compound  symmetry  functional  result
NiSiAs  F-43m  PBEsol  unit cell volume 178.6 Å³; number of formula units Z 4
K3ClBr2  P-3m1  r2SCAN+D4  unit cell volume 203.7 Å³; number of atoms in the cell 6
GeVCSn  Pmm2  PBEsol  unit cell volume 74.56 Å³; number of formula units Z 1
ErZrBi intermetallic  P4/nmm  HSE06  unit cell volume 168.3 Å³; number of formula units Z 2